First-principles data

formula & space group & method & net spin moment [μB per atom] \\
\hline
LiPu$_2$F$_8$ & C2/m, #12 & r2SCAN & 0.00 \\